- MnNbP2 (P-3m1): GGA-PBE (remark: another spin order may be lower) net magnetic moment 1.98 μB per formula unit